First-principles data

r²SCAN + spin-orbit coupling gives MnNiPd2 in P4/mmm, tetragonal an orbital moments (spins along c, Ni) of 0.052 μB and an orbital moments (spins along a, Ni) of 0.057 μB.

BEEF-vdW gives TaTi in P4/nmm, tetragonal a density of states within about 0.2 eV of the Fermi level of 1.919 states/eV per atom and a mean Fermi velocity of 3.218 10⁵ m/s.

r2SCAN gives BaSrCa2Zn in P4/mmm a field gradient Vzz (Sr) of -7.84 ×10²¹ V/m², a field gradient's asymmetry (Sr) of 0.00, a quadrupole coupling size (Sr) of 57.8 MHz, a highest NQR line (Sr) of 9.64 MHz and a field gradient Vzz (Ca) of -3.65 ×10²¹ V/m².

r²SCAN+rVV10 shifted to the HSE06 gap predicts that TlSnPS4 in Pna21, orthorhombic has a refractive index at 589 nm (along a) of 2.97, a refractive index at 589 nm (along b) of 3.02 and a refractive index at 589 nm (along c) of 2.96.